First-principles data

[DFT (r2SCAN)] V3Cr2Rh (space group P4/mmm, No. 123): interband ε2 at 3 eV = 28, interband ε2 at 5 eV = 10
[r²SCAN+rVV10] Ag3BrCl3 (space group P21/m, No. 11): interband ε2 at 3 eV = 0.30, interband ε2 at 5 eV = 2.2
[DFT (r2SCAN)] Pd3ScO6 (space group Cmmm, No. 65): interband ε2 at 3 eV = 8.3, interband ε2 at 5 eV = 5.6
[DFT (r2SCAN)] Li4Pt2AlGe (space group P-4m2, No. 115): interband ε2 at 0.5 eV = 81, interband ε2 at 0.75 eV = 54, interband ε2 at 1 eV = 28, interband ε2 at 1.25 eV = 16, interband ε2 at 1.5 eV = 12, interband ε2 at 2 eV = 4.4
[DFT (r2SCAN)] AgZn4Ga5 (space group C2/m, No. 12): interband ε2 at 3 eV = 8.7, interband ε2 at 5 eV = 2.1
[DFT (r2SCAN)] MgHfZnSn (space group Pmmm, No. 47): interband ε2 at 3 eV = 17, interband ε2 at 5 eV = 12
[DFT (r2SCAN)] ScMoGe (space group Pnma): interband ε2 at 0.5 eV = 31, interband ε2 at 0.75 eV = 24, interband ε2 at 1 eV = 28, interband ε2 at 1.25 eV = 26, interband ε2 at 1.5 eV = 22, interband ε2 at 2 eV = 23
[DFT (r2SCAN)] Mg2CuGa8 (space group P4/mmm): interband ε2 at 0.5 eV = 181, interband ε2 at 0.75 eV = 106, interband ε2 at 1 eV = 67, interband ε2 at 1.25 eV = 45, interband ε2 at 1.5 eV = 38, interband ε2 at 2 eV = 26